Simulation summary

The (110) surface plane of behierite (tantalum orthoborate) (outermost layer 2 O, subsurface TaB, from the bulk band edges) was studied in DFT-HSE06, where its CBM depth below vacuum equals 4.18 eV.